Formula & Symmetry & Method & Result \\
\hline
C₁₂H₈CdN₁₀S₂ & Aea2, No. 41 & r2SCAN+rVV10 & cell volume V (Z = 4) 1620 Å³; volume per atom 12.27 Å³ \\
Ga1 P1 Si1 & Cm, No. 8 & HSE06 & cell volume V 243.6 Å³; number of atoms in the cell 12; volume per atom 20.30 Å³ \\